First-principles data

1. monoclinic NaBS2O8 (P2/c, No. 13), point defect H_{i}: r2SCAN with HSE06 band edges zero-phonon line (ZPL) for hole capture at q = -1 4.46 eV, lattice relaxation energy for hole capture by the -1 charge state 2.71 eV, luminescence band maximum for radiative capture of a hole by the defect with charge -1 1.76 eV, photoluminescence linewidth at room temperature for recombination of a valence-band hole with the defect in charge state -1 0.99 eV
2. MgMo4AlC2 (P-6m2): r2SCAN meta-GGA formation energy from the elements -0.11 eV/atom
3. hexagonal zirconium silver germanide Zr5AgGe3 (P6_3/mcm, No. 193): r2SCAN meta-GGA Ag-site Vzz -5.01 ×10²¹ V/m², silver electric field gradient (EFG) asymmetry parameter 0.00, Ge-site Vzz 2.90 ×10²¹ V/m², germanium electric field gradient (EFG) asymmetry parameter 0.74, abs(CQ) for Ge 13.7 MHz, highest Ge NQR frequency 2.18 MHz
4. hexagonal cerium zinc aluminum sulfide Ce3ZnAlS7 (P6_3, No. 173): r2SCAN meta-GGA theoretical volume deformation potential of the minimum direct band gap 1.88 eV, slope of ln(magnetic moment) vs. ln(volume) 0.12, bulk modulus 54.1 GPa
5. cubic radium chromium protactinium oxide Ra2CrPaO6 (Fm-3m, No. 225): r2SCAN+U Ra-site Vzz 0.008 ×10²¹ V/m², radium electric field gradient (EFG) asymmetry parameter 0.00, Cr-site Vzz 0.00 ×10²¹ V/m², O-site Vzz 2.70 ×10²¹ V/m², oxygen electric field gradient (EFG) asymmetry parameter 0.01, abs(CQ) for O 1.67 MHz
6. trigonal thallium gallium chromium oxide TlGaCr2O8 (P-3m1, No. 164): r2SCAN shifted to the HSE06 gap direct absorption onset at α = 1 μm⁻¹ 3.99 eV, theoretical absorption edge offset above Eg 0.10 eV, direct absorption onset at α = 10 μm⁻¹ 4.09 eV, α at 589 nm (direct transitions only) 0.00 per μm, ideal solar cell efficiency for a 0.5 μm thick absorber with direct absorption only 0.0 %
7. triclinic Rb2AgAsS4 (P-1, No. 2), electrons in the conduction band: HSE06 + spin-orbit coupling Seebeck coefficient S at T = 600 K and doping concentration 1e+18 cm⁻³ -548 μV/K, Seebeck coefficient S at T = 600 K and doping concentration 1e+19 cm⁻³ -353 μV/K, Seebeck coefficient S at T = 600 K and doping concentration 1e+20 cm⁻³ -184 μV/K, Seebeck coefficient S at T = 600 K and doping concentration 1e+21 cm⁻³ -75 μV/K
8. tetragonal titanium hafnium antimonide Ti2HfSb (P4/mmm, No. 123): DFT-LDA lowest ω_opt(Γ) (< 0 if imaginary) 118.6 1/cm